DFT results

formula & symmetry & theory & result \\
\hline
CaPd4ZnSn2 & R-3m & r2SCAN & principal EFG component Vzz at the Ca site -1.01 ×10²¹ V/m²; EFG asymmetry parameter η at the Ca site 0.00; absolute value of the nuclear quadrupole coupling constant of calcium 0.994 MHz; position of the highest-frequency peak in the calcium NQR spectrum 0.213 MHz; principal EFG component Vzz at the Zn site -2.56 ×10²¹ V/m²; EFG asymmetry parameter η at the Zn site 0.00 \\
CaInGaBi & Pmmm & r²SCAN+rVV10 & principal EFG component Vzz at the Ca site 0.70 ×10²¹ V/m²; EFG asymmetry parameter η at the Ca site 0.24; absolute value of the nuclear quadrupole coupling constant of calcium 0.689 MHz; position of the highest-frequency peak in the calcium NQR spectrum 0.147 MHz; principal EFG component Vzz at the In site -5.36 ×10²¹ V/m²; EFG asymmetry parameter η at the In site 0.92 \\
Sr2PdIrO6 & C2/m & r2SCAN & principal EFG component Vzz at the Sr site -7.90 ×10²¹ V/m²; EFG asymmetry parameter η at the Sr site 0.55; absolute value of the nuclear quadrupole coupling constant of strontium 58.3 MHz; position of the highest-frequency peak in the strontium NQR spectrum 9.46 MHz \\
Rb3Am(PO4)2 & P-3m1 & r2SCAN & principal EFG component Vzz at the P site -2.82 ×10²¹ V/m²; EFG asymmetry parameter η at the P site 0.00 \\